Simulation summary

## (110) tetragonal Zr2Ni2Sn surface [P4/mbm], terminated by Zr over Ni
r²SCAN results
work function Φ: 3.5 eV